1. orthorhombic Cu$_{3}$InO$_{6}$ [Cmmm]: DFT-r2SCAN magnetic moment 0.00 μB per formula unit
2. orthorhombic MoFeP [Pnma]: DFT-r2SCAN total magnetic moment 0.00 μB per formula unit
3. monoclinic CsLaTaNbO$_{7}$ [Cm]: DFT-r2SCAN net magnetic moment 0.00 μB/formula unit
4. Ba2Hg3Pd7O14 [C2/m]: DFT-r2SCAN net moment per formula unit 0.33 μB